DFT results

We ran r2SCAN+rVV10 on Y4Sb3P (space group #65) and found that its D(EF) with spin-orbit interaction is 0.12 per eV per atom.